We ran DFT (r2SCAN) on RhIrIn2 (Pmmm) and found that its optical reflectivity R at 450 nm is 44 %, its optical reflectivity R at 550 nm is 47 %, its optical reflectivity R at 633 nm is 50 % and its optical reflectivity R at 650 nm is 51 %.

We ran DFT (r2SCAN) on Ca5Pd4Ag (P4/mmm) and found that its optical reflectivity R at 450 nm is 55 %, its optical reflectivity R at 550 nm is 65 %, its optical reflectivity R at 633 nm is 76 % and its optical reflectivity R at 650 nm is 77 %.

We ran DFT (r2SCAN) on Sr4CaGe3 (I4/mcm) and found that its optical reflectivity R at 450 nm is 50 %, its optical reflectivity R at 550 nm is 50 %, its optical reflectivity R at 633 nm is 40 % and its optical reflectivity R at 650 nm is 40 %.

When In<sub>2</sub>Zr<sub>4</sub>CO (P-3m1) is calculated with DFT (r2SCAN), the optical reflectivity R at 450 nm is 52 %, the optical reflectivity R at 550 nm is 55 %, the optical reflectivity R at 633 nm is 51 % and the optical reflectivity R at 650 nm is 52 %.

We ran DFT (r2SCAN) on In<sub>5</sub>RhMg (P4/mmm) and found that its optical reflectivity R at 450 nm is 72 %, its optical reflectivity R at 550 nm is 73 %, its optical reflectivity R at 633 nm is 74 % and its optical reflectivity R at 650 nm is 75 %.

We ran DFT (r2SCAN) on AlZn<sub>3</sub> (Pmmm) and found that its optical reflectivity R at 450 nm is 80 %, its optical reflectivity R at 550 nm is 75 %, its optical reflectivity R at 633 nm is 89 % and its optical reflectivity R at 650 nm is 91 %.

We ran DFT (r2SCAN) on PdCaBN (P4/nmm) and found that its optical reflectivity R at 450 nm is 33 %, its optical reflectivity R at 550 nm is 32 %, its optical reflectivity R at 633 nm is 34 % and its optical reflectivity R at 650 nm is 34 %.

We ran DFT (r2SCAN) on Sc5SbSe5 (C2/m) and found that its optical reflectivity R at 450 nm is 32 %, its optical reflectivity R at 550 nm is 28 %, its optical reflectivity R at 633 nm is 24 % and its optical reflectivity R at 650 nm is 23 %.

When Mg<sub>17</sub>Sr<sub>2</sub> (P6<sub>3</sub>/mmc) is calculated with DFT (r2SCAN), the optical reflectivity R at 450 nm is 84 %, the optical reflectivity R at 550 nm is 82 %, the optical reflectivity R at 633 nm is 82 % and the optical reflectivity R at 650 nm is 82 %.

We ran DFT (r2SCAN) on La3RuPt2 (P4/mmm) and found that its optical reflectivity R at 450 nm is 49 %, its optical reflectivity R at 550 nm is 57 %, its optical reflectivity R at 633 nm is 54 % and its optical reflectivity R at 650 nm is 54 %.

We ran DFT (r2SCAN) on GaPd<sub>4</sub>La<sub>2</sub>P<sub>3</sub> (P-4m2) and found that its optical reflectivity R at 450 nm is 41 %, its optical reflectivity R at 550 nm is 38 %, its optical reflectivity R at 633 nm is 48 % and its optical reflectivity R at 650 nm is 50 %.

When CoMgY<sub>2</sub>C (P4/mmm) is calculated with DFT (r2SCAN), the optical reflectivity R at 450 nm is 50 %, the optical reflectivity R at 550 nm is 48 %, the optical reflectivity R at 633 nm is 50 % and the optical reflectivity R at 650 nm is 50 %.